With r²SCAN, we obtain for Zr2In2N (space group R-3m) a unit cell volume (hexagonal axes, Z = 3) of 289.7 Å³ and a volume per atom of 19.31 Å³.
Calculations on intermetallic Ti4CoCu3 (space group Pmm2, No. 25) with GGA-PBEsol yield a unit cell volume (Z = 1) of 109.6 Å³.
With r²SCAN, we obtain for NbO2 (niobium dioxide) (space group I41/amd, No. 141) a unit cell volume of 141.8 Å³ and a number of atoms in the cell of 12.
With HSE, we obtain for intermetallic RuRhNiAg (space group Cmm2, No. 35) a unit cell volume (8 atoms) of 111.1 Å³.